Calculated properties

Crystal	Functional	Calculated band gap [eV]
joegoldsteinite (manganese thiochromite)	rev-vdW-DF2	0.2